DFT results

1. tetragonal In<sub>3</sub>CuCo<sub>4</sub> in No. 123: r2SCAN+rVV10 unit cell volume 113.0 Å³, number of formula units Z 1
2. rhombohedral BiLi<sub>2</sub>SbSe<sub>2</sub>S<sub>2</sub> in No. 166: optB88-vdW unit cell volume (hexagonal axes) 539.5 Å³, number of formula units Z 3, volume per atom 22.48 Å³
3. monoclinic Pt<sub>5</sub>BaSi<sub>12</sub> in No. 12: r2SCAN unit cell volume (72 atoms) 1224 Å³
4. TaIr2Cu in I4/mmm: PET-MAD-S 1.6 (machine-learned potential) unit cell volume (Z = 2) 116.7 Å³, volume per atom 14.59 Å³
5. Mg3In2S6 in C2/m: r2SCAN unit cell volume (22 atoms) 444.6 Å³, volume per atom 20.21 Å³
6. Ti2BN in Cmcm: r2SCAN unit cell volume 161.4 Å³, number of formula units Z 4, volume per atom 10.09 Å³
7. tetragonal AlAuPd<sub>2</sub> in No. 123: r2SCAN unit cell volume (4 atoms) 60.48 Å³
8. tetragonal CdLa<sub>2</sub>Ba<sub>2</sub>O<sub>6</sub> in No. 139: PET-OMat-S (machine-learned potential) unit cell volume 424.8 Å³, number of formula units Z 2